First-principles data

| compound | symmetry | theory | total magnetic moment [μB per formula unit] |
|---|---|---|---|
| ScRh3B2 | P-62m | PBEsol | 0.00 |